When Ag<sub>2</sub>MnGaS<sub>4</sub> (space group I-4, tetragonal) is calculated with r²SCAN+SOC, the S orbital moment for magnetization along the c axis is -0.002 Bohr magnetons and the μ<sub>orb</sub> of S (spins ∥ a) is -0.002 Bohr magnetons. When SC16 GaAs (space group Pa-3) (at 300 K) is calculated with r2SCAN meta-GGA, the 50% quantile of the κ<sub>L</sub>-weighted phonon frequency distribution for a 100 nm grain size is 68 cm-1 and the 90% quantile of the κ<sub>L</sub>-weighted phonon frequency distribution for a 100 nm grain size is 173 cm-1.